| Formula | Space group | Theory | Average S-site bond length (6 nearest neighbors) [Å] |
|---|---|---|---|
| monoclinic YIn₃Sb₂S₆ | Cm, No. 8 | hybrid DFT (HSE06) | 3.073 |